Crystal; Space group; System; Theory; Result
SrAl2Te4; I422; -; an optimally tuned hybrid with spin-orbit coupling; computed band gap 2.40 eV
lithium zinc chloride (Li2ZnCl4); #121; -; DD-r2SCANH with spin-orbit coupling; computed band gap 8.49 eV
LiBaN; I4/mmm; -; r2SCAN+rVV10; formation energy -0.33 eV/atom
aluminum rhodium oxide AlRhO3; #194; -; r2SCAN; energy above competing phases -19 meV/atom
YbLuGa4; Pmma; -; r2SCAN; "density 8.91 g/cm³; energy above competing phases 25 meV/atom; cohesive energy 3.58 eV/atom; states at Fermi level 0.54 per eV per atom"
AlB2-type TiB2; P6/mmm; +2.4% uniaxial strain along [1-100]; r2SCAN; "lowest optical phonon at the zone centre (negative if imaginary) 496.1 cm⁻¹; electron-phonon coupling constant λ 0.124; electrons' mean free path at 300 K 37.61 nm"
LiLuOF2; #29; -; r2SCAN; "density 6.72 g/cm³; energy above competing phases 23 meV/atom; cohesive energy 5.84 eV/atom"
Bi2HfO4Se; #7; -; r2SCAN+rVV10; "density 9.80 g/cm³; cohesive energy 5.32 eV/atom"